First-principles data

Task: estimate the r2SCAN+rVV10 result for Nb₅Se₄(110) [I4/m]/AlWO₄(201̄) [C2/m] (remark: this method failed a lab check: work of separation).
Answer: work of separation 0.857 J m⁻²